{"compound": "HgWO₄", "space_group": "C2/c, monoclinic", "system": "T = 300 K", "method": "r2SCAN meta-GGA", "median group velocity of heat-carrying phonons along the direction of highest thermal conductivity [km/s]": 1.6, "median lifetime of heat-carrying phonons along the direction of highest thermal conductivity [ps]": 12}
{"compound": "TiOBr", "space_group": "Pmmn, orthorhombic", "system": "T = 600 K", "method": "r2SCAN+U+rVV10", "median group velocity of heat-carrying phonons along the direction of highest thermal conductivity [km/s]": 2.9, "median lifetime of heat-carrying phonons along the direction of highest thermal conductivity [ps]": 1.5}
{"compound": "Mn₃PS₈", "space_group": "R3̄m, rhombohedral", "system": "T = 600 K", "method": "r2SCAN+rVV10", "v_median of heat carriers along the axis of smallest κ [km/s]": 1.7, "median lifetime of the phonons responsible for heat conduction along the hardest heat-flow direction [ps]": 24}
{"compound": "Ga₂(HPO₃)₃", "space_group": "P6₃/m, hexagonal", "system": "T = 600 K", "method": "r2SCAN meta-GGA", "v_median of heat carriers along the axis of smallest κ [km/s]": 1.6, "median lifetime of the phonons responsible for heat conduction along the hardest heat-flow direction [ps]": 5.1}
{"compound": "BaSn₂S₅", "space_group": "Pccn, orthorhombic", "system": "T = 300 K", "method": "r2SCAN+rVV10", "v_median of heat carriers along the axis of smallest κ [km/s]": 1.5, "median lifetime of the phonons responsible for heat conduction along the hardest heat-flow direction [ps]": 19}
{"compound": "CrNbF₆", "space_group": "P1̄, triclinic", "system": "T = 300 K", "method": "r2SCAN+U", "v_median of heat carriers along the axis of smallest κ [km/s]": 1.6, "median lifetime of the phonons responsible for heat conduction along the hardest heat-flow direction [ps]": 2.1}
{"compound": "RbBe₂PH₂", "space_group": "Cmcm, orthorhombic", "system": "T = 300 K", "method": "r2SCAN meta-GGA", "v_median of heat carriers along the axis of smallest κ [km/s]": 2.0, "median lifetime of the phonons responsible for heat conduction along the hardest heat-flow direction [ps]": 22}
{"compound": "YCuMnTe₃", "space_group": "Cmcm, orthorhombic", "system": "T = 300 K", "method": "r2SCAN+rVV10", "v_median of heat carriers along the axis of smallest κ [km/s]": 1.2, "median lifetime of the phonons responsible for heat conduction along the hardest heat-flow direction [ps]": 62}